First-principles data

Formula & Symmetry & Functional & Result \\
\hline
Cd$_2$SSe & R$\bar{3}$m & PBEsol & volume of the unit cell (hexagonal axes) 253.0 Å³; number of formula units Z 3; volume per atom 21.08 Å³ \\
BaTl2S2 & R-3m & BEEF-vdW & volume of the conventional unit cell (hexagonal axes) 520.4 Å³; number of formula units Z 3 \\
Sc$_2$MnRh$_3$ & Cmmm & PBEsol & unit cell volume (Z = 2) 182.6 Å³ \\
Ag$_2$HfP$_2$ & C2/m & PET-OMat-S (machine-learned potential) & volume of the conventional unit cell (10 atoms) 184.4 Å³ \\
Li2Co2O5 & P-1 & r2SCAN+U & cell volume V (Z = 2) 158.0 Å³ \\
PbTa$_7$O$_9$ & P4/mmm & HSEsol & unit cell volume (Z = 1) 210.6 Å³ \\
GdAl$_3$C$_3$ & P6$_3$/mmc & r2SCAN & cell volume V 177.5 Å³; number of formula units Z 2 \\
GdAgTe$_2$ & P$\bar{4}$2$_1$m & HSE06 & cell volume V (8 atoms) 244.5 Å³ \\
BaCd$_2$ & Imma & PBEsol & volume of the unit cell 362.3 Å³; number of atoms in the cell 12 \\
antifluorite K$_2$Se & - & PBE & volume of the unit cell (12 atoms) 464.3 Å³ \\
ZnMn$_3$CrS$_5$ & C2 & r2SCAN & cell volume V (Z = 4) 830.0 Å³ \\
Y$_3$Ga$_5$O$_{12}$ & Ia$\bar{3}$d & SevenNet-0 (machine-learned potential) & unit cell volume 1920 Å³; number of formula units Z 8 \\
Sc2TaNbO8 & Cm & r2SCAN & conventional cell volume 330.3 Å³; number of formula units Z 2 \\
TaNb2C3 & P4/nmm & PET-OMat-S (machine-learned potential) & cell volume V 136.3 Å³; number of atoms in the cell 12; volume per atom 11.36 Å³ \\
AgCd$_2$InS$_4$ & I$\bar{4}$2m & r2SCAN & volume of the conventional unit cell (Z = 2) 400.2 Å³; volume per atom 25.01 Å³ \\
RhIn$_3$ & P4$_2$/mnm & PBEsol & volume of the unit cell 346.7 Å³; number of formula units Z 4 \\